Computed values

crystal	symmetry	system	theory	remark	result
HfSiO4	I41/amd	interstitial F	r2SCAN with HSE06 band edges	further charges may be stable	unpaired electron count at charge +1 0.00; unpaired electron count at charge 0 1; unpaired electron count at charge -1 0.00
SrAs2O6	P-31m	Mo_As	r2SCAN with HSE06 band edges	-	unpaired electron count at charge +1 0.00; unpaired electron count at charge 0 1
BaMo4O8(PO4)2	I-42m	V_Mo	r2SCAN with HSE06 band edges	-	unpaired electron count at charge +4 0.00; unpaired electron count at charge +2 0.00; unpaired electron count at charge +1 1; unpaired electron count at charge 0 0.00; unpaired electron count at charge -1 1; unpaired electron count at charge -2 0.00
HfAs2O7	P21/c	Al_Hf	r2SCAN with HSE06 band edges	further charges may be stable	unpaired electron count at charge 0 1; unpaired electron count at charge -1 0.00
AgZnPS4	Pna21	Ag vacancy	r2SCAN with HSE06 band edges	further charges may be stable	unpaired electron count at charge +1 0.00; unpaired electron count at charge 0 1; unpaired electron count at charge -1 0.00
lanthanum yttrium rhodium oxide (La2YRhO6)	P21/c	Rh_Y	r2SCAN with HSE06 band edges	further charges may be stable	unpaired electron count at charge 0 0.00; unpaired electron count at charge -1 1; unpaired electron count at charge -2 2
scandium niobium oxide (Sc11Nb3O24)	P1	V_O, position 1a, x/a = 0.47, y/b = 0.15, z/c = 0.01	r2SCAN with HSE06 band edges	further charges may be stable	unpaired electron count at charge +2 0.00; unpaired electron count at charge +1 1
lithium niobate-type MgTiO3	-	Mg_i	r2SCAN with HSE06 band edges	further charges may be stable	unpaired electron count at charge +2 0.00; unpaired electron count at charge +1 1
AuAsS	Pca21	Br_S	r2SCAN+rVV10 with HSE06 band edges	-	unpaired electron count at charge +1 0.00; unpaired electron count at charge 0 1; unpaired electron count at charge -1 0.00
luzonite Ga0.75Al0.25As	-	V_Al	r2SCAN with HSE06 band edges	-	unpaired electron count at charge +3 0.00; unpaired electron count at charge +1 0.00; unpaired electron count at charge -1 2; unpaired electron count at charge -2 1; unpaired electron count at charge -3 0.00
LN-type ZnTiO3	-	F_O	r2SCAN with HSE06 band edges	further charges may be stable	unpaired electron count at charge +1 0.00; unpaired electron count at charge 0 1
strontium lutetium oxide (SrLu2O4)	Pnma	Lu_Sr	r2SCAN with HSE06 band edges	further charges may be stable	unpaired electron count at charge +1 0.00; unpaired electron count at charge 0 1
ordered Cd0.2Zn0.8O	I-4m2	V_Cd	r2SCAN with HSE06 band edges	further charges may be stable	unpaired electron count at charge +2 0.00; unpaired electron count at charge 0 0.00; unpaired electron count at charge -1 1; unpaired electron count at charge -2 0.00
barium magnesium oxide (BaMgO2)	Cmcm	Mg_Ba	r2SCAN with HSE06 band edges	-	unpaired electron count at charge +1 1; unpaired electron count at charge 0 0.00
BaCl2·H2O	Pnma	O_i	r2SCAN with HSE06 band edges	-	unpaired electron count at charge +2 0.00; unpaired electron count at charge +1 1; unpaired electron count at charge 0 0.00; unpaired electron count at charge -2 0.00
ordered Hf0.5Zr0.5O2	P21	Zr_i	r2SCAN with HSE06 band edges	further charges may be stable	unpaired electron count at charge +4 0.00; unpaired electron count at charge +3 1; unpaired electron count at charge +2 0.00; unpaired electron count at charge +1 1; unpaired electron count at charge 0 0.00